Q: What does G₀W₀@HSE06 give for K4PbO4 (P-1) (start: HSE06)?
A: The smallest direct quasiparticle gap from G0W0 on top of HSE06 is 4.59 eV and the smallest vertical gap relative to the band gap E_g, both from HSE06-based G₀W₀ is 0.00 eV.